Simulation summary

HSE predicts that Fr<sub>3</sub>Ag<sub>3</sub>As<sub>2</sub> in #166 has a theoretical least direct gap of 1.99 eV, a theoretical band gap with spin-orbit coupling of 1.92 eV and a theoretical least direct gap with spin-orbit coupling of 1.99 eV. r²SCAN gives K<sub>3</sub>BiO<sub>4</sub> in #2 (at T = 300 K) a lattice thermal conductivity (a) of 1.2 W/(m K), a lattice thermal conductivity (b) of 1.2 W/(m K) and a lattice thermal conductivity (c) of 1.0 W/(m K).